Computed values

compound & symmetry & system & functional & remark & result \\
\hline
zirconium titanium nitride ZrTi4N & C2/c, no. 15 & - & r2SCAN & - & G-modulus 67.1 GPa; tensile modulus 173 GPa; Poisson coefficient 0.29; volumetric mass density 5.14 g/cc; B 135 GPa; elastic anisotropy index Aᵁ 0.27 \\
Ti4MoWAl6 intermetallic & C2/m, no. 12 & - & HSE06 & - & min. optical phonon freq. at Γ (imag. as negative) 114.1 cm^-1 \\
magnesium ruthenium oxide Mg3Ru2O9 & P-1, no. 2 & - & an independent-particle absorption spectrum (r²SCAN, shifted to HSE06's gap) & - & calculated optical absorption edge minus bandgap 0.00 eV; 589 nm birefringence 0.716; 589 nm refractive index 2.42 \\
cadmium zinc telluride Cd2ZnTe3 & P3m1, no. 156 & -0.5% biaxial strain parallel to (0001) & PBEsol & - & mean atomic volume 32 Å³ per atom \\
double perovskite Ba2InSbO6 & - & substitutional germanium impurity at the indium site, substitution level 1/4 & PET-OMat-S (machine-learned potential) & - & ΔE_sub 0.9 eV \\
GaAlTeO6 & P4_2nm, no. 102 & - & r2SCAN & - & root-mean-square displacement of Ga along one axis at 0 K 0.035 Å; root-mean-square displacement of Al along one axis at 0 K 0.042 Å; root-mean-square displacement of Te along one axis at 0 K 0.026 Å; root-mean-square displacement of O along one axis at 0 K 0.050 Å \\
(C6H10N2)Cl2 & P-1, no. 2 & - & r²SCAN+rVV10 & - & stiffness matrix element C45 2.0 GPa; stiffness matrix element C46 0.0 GPa; stiffness matrix element C56 0.2 GPa \\
MgBi2 intermetallic & P4/nmm, no. 129 & - & r²SCAN+rVV10 & - & perceptual lightness L* 83; CIELAB red-green coordinate a* 3; colour coordinate b* 4; C* (CIELAB color) 5 \\
potassium strontium bismuth oxide KSrBi2O6 & I-42m, no. 121 & - & r2SCAN & - & mean atomic volume 15 Å³ per atom \\
cesium gold telluride Cs4Au2Te & I-42d, no. 122 & - & r2SCAN & - & mean atomic volume 48 Å³ per atom \\
Be2Ge2As3P & C2 & Ge vacancy & r²SCAN with HSE06 band edges & further charges may be stable & photoluminescence linewidth at room temperature for recombination of a conduction-band electron with the defect in charge state +1 0.34 eV \\
orthorhombic In2W3O12 & - & (001)-plane biaxial strain: +3%, cell clamped out of plane & r2SCAN & - & ΔE vs. the undeformed cell 8.890 meV/atom; average in-plane stress (tensile positive) 2.723 GPa \\
RbAsP2O8 & P-3, no. 147 & - & r2SCAN & - & 4p-projected electron count per Rb site in the occupied bands 6.0; centre of gravity of the occupied Rb 4p states with respect to the top of the valence band -7.52 eV; 4s-projected electron count per As site in the occupied bands 0.6; centre of gravity of the occupied As 4s states with respect to the top of the valence band -11.61 eV; 4p-projected electron count per As site in the occupied bands 1.2; centre of gravity of the occupied As 4p states with respect to the top of the valence band -7.88 eV \\
cubic vanadium nitride (100) on top of cubic indium phosphide (100) & - & - & r²SCAN+rVV10 with HSE06 band edges & this method failed a lab check: a barrier's change between two metals on one substrate & Φ_Bn 0.365 eV; Φ_Bp 1.02 eV \\
amorphous Sm0.6Ti0.4O1.7 on GaN & - & - & r²SCAN with hybrid band edges & a learned potential made the glass; 4f levels left out & valence band discontinuity (barrier for holes) 0.959 eV \\
Be2Si2C3 & P42/nmc & - & G0W0@r²SCAN & - & calculated E_g^dir (G0W0+SOC) 2.08 eV; calculated energy of the minimum direct gap above E_g in G₀W₀ with SO coupling 0.15 eV \\